Calculated properties

r²SCAN gives tetragonal SrAg2Al2 [I4/mmm, No. 139] an ε″ (interband, 0.5 eV) of 36, an ε″ (interband, 0.75 eV) of 23, an ε″ (interband, 1 eV) of 21, an ε″ (interband, 1.25 eV) of 21, an ε″ (interband, 1.5 eV) of 23 and an ε″ (interband, 2 eV) of 14.

r²SCAN predicts that KBa2Ga2F11 [I4/mmm] has an in-plane electron effective mass m*ab of 0.61 m₀ and an electron effective mass along [001] of 0.57 m₀.

GGA-PBEsol gives tetragonal CsCdAs [P4/nmm, No. 129] a lowest optical phonon frequency at Γ (imaginary shown as negative) of 35.10 cm^-1.

r²SCAN gives amorphous W52Ni37Al11 (remark: a learned potential made the glass; some cells are partly ordered) a harmonic cV at 500 K of 0.202 J/g·K and a harmonic cV at 600 K of 0.204 J/g·K.